* SnCdAs₂ in P4̄m2: r²SCAN conventional cell volume 113.4 Å³, number of atoms in the cell 4
* rock-salt RbF in Fm-3m: HSE06 volume of the unit cell 184.2 Å³, number of atoms in the cell 8
* Ca₂SrF₆ in P3̄m1: revPBE+D3(BJ) volume of the conventional unit cell 134.1 Å³, number of atoms in the cell 9, volume per atom 14.90 Å³
* cubic ZrPbO₃ in Pm3̄m: GGA-PBEsol unit cell volume (Z = 1) 70.99 Å³